First-principles data

DFT (r2SCAN) gives tetragonal zirconium tantalum nitride (ZrTaN) (space group P4/nmm) (face: (0 0 1)) a surface energy γ of the (001) face with its energetically favored termination of 1.48 J/m2 and a (001) work function for the energetically most favorable termination of 1.98 eV.